Compound  Symmetry  Theory  Computed VBM–CBM gap [eV]
RhPt2  No. 63  r2SCAN  0.00